TiMnCoPt (F-43m)
functional: r2SCAN meta-GGA
Bader partial charge averaged over Ti sites: 1.54 e
Bader partial charge averaged over Mn sites: 0.71 e
Bader partial charge averaged over Co sites: -0.38 e
Bader partial charge averaged over Pt sites: -1.86 e

Li3(NH3)12AsSe4 (I-43m)
functional: r²SCAN+rVV10
Bader partial charge averaged over Li sites: 0.89 e
Bader partial charge averaged over As sites: 0.67 e
Bader partial charge averaged over N sites: -1.20 e
Bader partial charge averaged over H sites: 0.39 e
Bader partial charge averaged over Se sites: -0.72 e

Zr2CrCoIr2Al2 (P-4m2)
functional: r2SCAN meta-GGA
Bader partial charge averaged over Zr sites: 1.57 e
Bader partial charge averaged over Cr sites: 0.23 e
Bader partial charge averaged over Co sites: -0.54 e
Bader partial charge averaged over Ir sites: -2.95 e
Bader partial charge averaged over Al sites: 1.54 e

La3AsTe2 (C2/m)
functional: r²SCAN+rVV10
Bader partial charge averaged over La sites: 1.55 e
Bader partial charge averaged over As sites: -1.86 e
Bader partial charge averaged over Te sites: -1.40 e

Zr3TiC2Se2 (P3m1)
functional: r2SCAN meta-GGA
Bader partial charge averaged over Zr sites: 1.77 e
Bader partial charge averaged over Ti sites: 1.60 e
Bader partial charge averaged over C sites: -2.18 e
Bader partial charge averaged over Se sites: -1.27 e

Sr2CaRh2 (Immm)
functional: r2SCAN meta-GGA
Bader partial charge averaged over Sr sites: 1.21 e
Bader partial charge averaged over Ca sites: 1.17 e
Bader partial charge averaged over Rh sites: -1.79 e

Y8RhGa3 (P63mc)
functional: r2SCAN meta-GGA
Bader partial charge averaged over Y sites: 1.33 e
Bader partial charge averaged over Rh sites: -3.34 e
Bader partial charge averaged over Ga sites: -2.44 e

MgPt3 (I4/mmm)
functional: r2SCAN meta-GGA
Bader partial charge averaged over Mg sites: 1.66 e
Bader partial charge averaged over Pt sites: -0.55 e